{"formula": "natroxalate (Na₂C₂O₄)", "case": "at 300 K", "xc": "r²SCAN", "volumetric heat capacity at constant volume [MJ/(m³ K)]": 2.36}
{"formula": "Ca1 H2 O12 P4", "sg": "P2₁/c", "case": "at 300 K", "xc": "r²SCAN", "volumetric heat capacity at constant volume [MJ/(m³ K)]": 1.86}